When the tin-tungsten pair (Sn_In–W_In) in bixbyite In₂O₃ is calculated with HSE06, the net spin moment (charge +4) is 0 μB and the net spin moment (charge +3) is 1 μB.
We ran r2SCAN+rVV10 with HSE06 band edges on monolayer HfSe2 on NbS2 (remark: this method failed a lab check: a barrier's change between two contacts, against spectra) and found that its electron barrier is 1.157 eV and its hole barrier is -0.021 eV.
When orthorhombic YGa₃Al₂N₆ (space group C222, no. 21) is calculated with PBEsol, the shear modulus (Hill average) is 69.56 GPa, the Young's modulus (Hill average) is 184.0 GPa, the Poisson's ratio (Hill average) is 0.323, the longitudinal speed of sound in a polycrystal is 7.271 km/s and the transverse speed of sound in a polycrystal is 3.720 km/s.
We ran r2SCAN on cubic Cs₃Al₃Si₂₀ (space group Pm3̄n, no. 223) and found that its theoretical least direct gap is 1.12 eV.
When orthorhombic LaCuO₃ (space group Pnma, no. 62) is calculated with r2SCAN+U, the density is 7.20 g/cm³ and the energy above competing phases is 14 meV/atom.
We ran r2SCAN on orthorhombic ScNi₂In (space group Pmma, no. 51) and found that its permittivity at 633 nm (ε1) is -3.9 and its permittivity at 633 nm (ε2) is 19.
We ran r2SCAN+rVV10 on P63/mmc Na3P(10-10) on P-3m1 MgAl2C2(0001) and found that its work of separation is 0.51 J/m², its shortest distance across is 2.55 Å and its interface dipole is -1.17 eV.
We ran r2SCAN on orthorhombic PbSbO₂At (space group Cmcm, no. 63) and found that its electrons per atom (filled shells, Pb 6s) is 1.9, its band centre from the valence band top (filled shells, Pb 6s) is -6.92 eV, its electrons per atom (filled shells, Pb 6p) is 1.1, its band centre from the valence band top (filled shells, Pb 6p) is -3.42 eV, its electrons per atom (filled shells, Sb 5s) is 1.6 and its band centre from the valence band top (filled shells, Sb 5s) is -7.05 eV.